DFT results

Q: What does r2SCAN+rVV10 give for KHf₃Bi₅ in P6₃/mcm, no. 193?
A: The unit-cell volume is 469.4 Å³ and the number of formula units Z is 2.

Task: estimate the MACE-MPA-0 (machine-learned potential) result for epsilon-FeSi in P213.
Answer: volume of the conventional unit cell (8 atoms) 85.98 Å³

Task: estimate the r2SCAN result for SrRu2Sb2 in I4/mmm.
Answer: unit cell volume 226.9 Å³ and number of formula units Z 2

Task: estimate the r2SCAN result for V2Cr3Ru in R-3m.
Answer: conventional cell volume (hexagonal axes, 18 atoms) 231.6 Å³